Compound & Symmetry & System & Functional & Remark & Result \\
\hline
KTl$_2$OsCl$_8$ & P2/m & - & r2SCAN+rVV10 shifted to the HSE06 gap & - & n(589 nm) at 4° from c 1.12; refractive index for 589 nm light polarised parallel to the b-axis 2.20; n(589 nm) nearly ⊥ bc 2.26 \\
MgZr2Ag & P4mm & - & r2SCAN & - & shear modulus G 37.3 GPa; tensile modulus 96.6 GPa; Poisson's coefficient ν 0.29; calculated density 6.15 g/cm3; B 77.6 GPa; A^U 1.4 \\
W$_6$CoMn$_2$Ni$_3$ & P4mm & - & PBEsol & doubtful & magnetization M 0.3 μ_B/atom \\
MoNiGa & Imma & - & r2SCAN+rVV10 & - & heat of formation -0.3 eV per atom \\
Ag3MnF6 & P21/c & - & r2SCAN+U & - & electron effective mass in a direction tilted 7 degrees from the c axis 2.6 m_0; m$_e$* along b 4.8 m_0; m$_e$* (7° from a*) 26 m_0 \\
Fe2NiPt & Pmmm & - & r2SCAN & - & interband ε$_2$ at 3 eV 16; interband ε$_2$ at 5 eV 6.1 \\
amorphous Ge10Se57S33 & - & - & r2SCAN+rVV10 & a learned potential made the glass & electronic contribution to the dielectric constant 6.05; relative permittivity ε$_r$ (static) 7.20 \\
BaCoRhGe$_2$ & I$\bar{4}$m2 & - & r2SCAN & - & ω$_p$ 2.67 eV; RMS Fermi velocity 4.75 ×10⁵ m/s; ρλ 34.1 ×10⁻¹⁶ Ω m²; ω$_p$,min 2.41 eV; maximum plasma frequency 3.13 eV; electrical resistivity times electron mean free path (ρ·λ) for transport along the best axis 28.6 ×10⁻¹⁶ Ω m² \\
ScFe6Sn4Ge2 & P6/mmm & - & r2SCAN & - & abs(m$_{spin}$) on Fe (SOC) 2.62 μB \\
TlBeSbCl6 & P3 & - & r2SCAN+rVV10 & - & valence-band separation E$_{v1}$ − E$_{v2}$ 0.12 eV \\
Ti$_{15}$Si$_9$C & P6$_3$mc & - & r2SCAN & - & titanium 3d occupation number per atom 3.0; barycentre of the filled part of the Ti 3d band referenced to the Fermi energy -1.72 eV; silicon 3p occupation number per atom 3.2; barycentre of the filled part of the Si 3p band referenced to the Fermi energy -3.00 eV; carbon 2p occupation number per atom 3.4; barycentre of the filled part of the C 2p band referenced to the Fermi energy -3.25 eV \\
Si (elemental silicon) & - & - & r2SCAN+rVV10 & - & magnetization M 0.0 μ_B/atom \\
Sc$_2$MoIr$_5$B$_2$ & P4/mbm & - & r2SCAN & - & density of states at the Fermi level 0.45 per eV per atom \\
ZrPdAl & P$\bar{6}$2m & - & r2SCAN & - & shear modulus G 63.4 GPa; tensile modulus 166 GPa; Poisson's coefficient ν 0.31; calculated density 7.03 g/cm3; B 146 GPa; A^U 0.80 \\
C3H11AlOSi & C2/c & - & r2SCAN+rVV10 & - & aluminum 3p occupation number per atom 1.3; centroid of the occupied Al 3p PDOS (E$_{VBM}$ = 0) -2.29 eV; hydrogen 1s occupation number per atom 0.8; centroid of the occupied H 1s PDOS (E$_{VBM}$ = 0) -3.81 eV; silicon 3p occupation number per atom 1.6; centroid of the occupied Si 3p PDOS (E$_{VBM}$ = 0) -4.06 eV \\
monoclinic HfO2 & P21/c & S on O's site next to W on Hf's site & r2SCAN & S_O–W_Hf(+6) may not be converged; the host may rearrange around S_O–W_Hf(+6); a level of S_O–W_Hf may be missing & metastable ε(6+/7+) − E$_v$ -0.55 eV; metastable ε(5+/6+) − E$_v$ 0.87 eV \\
V$_3$In & Pm$\bar{3}$n & - & HSE06 & without LO-TO splitting & highest phonon wavenumber at q = 0 (without LO–TO splitting) 251 1/cm \\
Ba$_3$MnSn$_2$O$_9$ & P$\bar{3}$m1 & - & HSE06 & - & computed smallest direct band-gap energy E$_g$,dir 2.37 eV; computed electronic band gap E$_g$ with SOC included 2.13 eV \\
Au$_4$GaSn$_5$ & Immm & - & r2SCAN & - & hyperbolic bandwidth 0.00 eV; average interband ε₂ between 800 and 2500 nm 61 \\
MnTi$_4$Te$_8$ & C2/m & - & r2SCAN+rVV10 & - & density of states at the Fermi level 0.45 per eV per atom \\
K4ThPu3S8 & R-3m & - & r2SCAN+rVV10 & - & Th 6d contribution to N(E$_F$) in states per eV per Th atom 0.17; Th 5f contribution to N(E$_F$) in states per eV per Th atom 0.14; Pu 6d contribution to N(E$_F$) in states per eV per Pu atom 0.23; Pu 5f contribution to N(E$_F$) in states per eV per Pu atom 2.59; S 3p contribution to N(E$_F$) in states per eV per S atom 0.026 \\
RbVN$_2$ & Fd$\bar{3}$m & on the lattice of CsVN2 & r2SCAN & - & K$_0$ 103 GPa \\
rock-salt indium(III) arsenide & - & - & r2SCAN & - & root-mean-square displacement of In along one axis at 298 K 0.117 Å; root-mean-square displacement of As along one axis at 298 K 0.131 Å \\
MgHgSeS & P3m1 & - & r2SCAN+rVV10 & - & heat of formation -0.8 eV per atom \\
LaNi$_4$In$_6$ & I$\bar{4}$2m & - & r2SCAN & - & average Bader charge of La 1.38 e; average Bader charge of Ni -0.53 e; average Bader charge of In 0.13 e \\
Ag$_2$TeS$_3$ & Cc & $\mathrm{Sr_{Ag}}$, site 4a at 0.0 0.28 0.46 & r2SCAN with HSE06 band edges & - & zero-phonon transition energy for hole capture by the q = -1 defect 1.39 eV; Franck–Condon shift for hole capture at charge -1 0.32 eV; average phonon energy ⟨ħω⟩ for hole trapping at a defect of charge -1 19 meV; lower bound on the Huang–Rhys factor S for hole capture in charge state -1 16.2; classical hole capture barrier (q = -1) 0.91 eV; emission maximum assuming radiative hole capture by a center of charge -1 1.07 eV \\
K$_2$BP$_2$O$_8$ & I$\bar{4}$2d & - & HSE06 & - & computed single-spin-channel band gap 7.90 eV \\
P4/mmm TiAl(101) on top of R3m Sb$_2$TeSe$_2$(0001) & - & - & r2SCAN+rVV10 with HSE06 band edges & this method failed a lab check: a barrier's change between two metals on one substrate & E$_F$ − E$_v$ at the interface 0.828 eV \\
RbLiHgTe$_2$ & I$\bar{4}$m2 & - & LDA & doubtful & relative permittivity ε$_r$ (electronic contribution, averaged over directions) 8.348; long-wavelength refractive index n$_∞$ averaged over polarisation directions 2.889 \\
K2Te3 & Pnma & at 300 K & r2SCAN+rVV10 & - & κ$_L$ along a 0.56 W m-1 K-1; lattice contribution to the b-axis thermal conductivity 0.52 W m-1 K-1; κ$_{lat}$ (c axis) 0.53 W m-1 K-1 \\
NaErCl$_4$ & P2/c & - & r2SCAN+rVV10 & - & root-mean-square displacement of Na along one axis at 298 K 0.166 Å; root-mean-square displacement of Er along one axis at 298 K 0.130 Å; root-mean-square displacement of Cl along one axis at 298 K 0.165 Å \\
CoAl$_2$ & Fd$\bar{3}$m & - & r2SCAN & - & Co 3d contribution to N(E$_F$) in states per eV per Co atom 0.93; Al 3p contribution to N(E$_F$) in states per eV per Al atom 0.23 \\